Computed values

According to DFT (r2SCAN), TiRh5Ir4 [R-3m] has a total spin moment of 0.00 μB/formula unit. At the LDA+U level, Mn3FeSn2F12 [C2] (remark: another spin order may be lower) shows a total spin moment of 19.00 μB/formula unit. According to DFT (r2SCAN), U2O2Cl5 [C2/m] has a total spin moment of 0.00 μB/formula unit. At the DFT (r2SCAN) level, Tl2SnO3 [Pnma] shows a total spin moment of 0.00 μB/formula unit. At the rSCAN level, ZrTaFe2 [P4/mmm] (remark: other calculations of this phase find no net moment) shows a total spin moment of 1.27 μB/formula unit. At the DFT (PBE) level, Fe4Ni [Fmmm] shows a total spin moment of 9.83 μB/formula unit. At the hybrid DFT (HSE06) level, Fe3Al4 [I4/mmm] shows a total spin moment of 6.50 μB/formula unit. According to DFT (r2SCAN), RbLu(SO4)2 [P2/c] has a total spin moment of 0.00 μB/formula unit. At the hybrid DFT (HSE06) level, CdB2O4 [C2] shows a total spin moment of 0.00 μB/formula unit. At the r²SCAN+rVV10 level, Cs3Na3Bi2 [R-3m] shows a total spin moment of 0.00 μB/formula unit. At the r²SCAN+rVV10 level, Pb2MgSe3 [P2_1/m] shows a total spin moment of 0.00 μB/formula unit. At the r²SCAN+rVV10 level, SrPdCl6 [C2/c] shows a total spin moment of 0.00 μB/formula unit. At the DFT (r2SCAN) level, PtHg3 [Cmmm] shows a total spin moment of 0.00 μB/formula unit. At the DFT (r2SCAN) level, MgBe4Se5 [I-4] shows a total spin moment of 0.00 μB/formula unit. According to rev-vdW-DF2, Cr2NiPt5 [I4/mmm] (remark: another spin order may be lower) has a total spin moment of 4.99 μB/formula unit. At the DFT (r2SCAN) level, NaMgScWN4 [Pc] shows a total spin moment of 0.00 μB/formula unit. According to DFT (PBEsol), La2ReC2 [Pnma] has a total spin moment of 0.00 μB/formula unit. At the TM level, RuFe2ZnC [P4/mmm] (remark: other calculations of this phase find no net moment) shows a total spin moment of 3.97 μB/formula unit. According to DFT (PBE), Na2CO2I2 [C2/m] has a total spin moment of 0.00 μB/formula unit. According to DFT (r2SCAN), HgNbO3 [Pm-3m] has a total spin moment of 0.00 μB/formula unit. According to r²SCAN+U, CsVF3 [R3m] has a total spin moment of 0.00 μB/formula unit. At the hybrid DFT (HSE06) level, Ca2Ag3SbO6 [C2/m] shows a total spin moment of 0.00 μB/formula unit. According to r²SCAN+rVV10, Sr2GaSnN [P2_1/m] has a total spin moment of 0.00 μB/formula unit. At the DFT (r2SCAN) level, Cu15Al4Sn [P4/m] shows a total spin moment of 0.00 μB/formula unit. According to HSEsol, Mn2Fe2PtNi3 [C2/m] has a total spin moment of 0.00 μB/formula unit. At the DFT (PBE) level, CrRh6ZnC [F-43m] shows a total spin moment of 1.9 μB/formula unit. At the DFT (r2SCAN) level, WMo2Ni3Pd3 [Pmmn] shows a total spin moment of 0.00 μB/formula unit. At the DFT (r2SCAN) level, antifluorite Rb2Se [Fm-3m] shows a total spin moment of 0.00 μB/formula unit. At the DFT (r2SCAN) level, Na2TlBi [Pmmn] shows a total spin moment of 0.00 μB/formula unit. At the hybrid DFT (HSE06) level, SrLa2Sc2O7 [I4/mmm] shows a total spin moment of 0.00 μB/formula unit. According to DFT (r2SCAN), NaMgSi3N5 [P2_1] has a total spin moment of 0.00 μB/formula unit. According to DFT (PBE), Ca2Co3Sb4 [I4/mmm] (remark: another spin order may be lower) has a total spin moment of 1.51 μB/formula unit.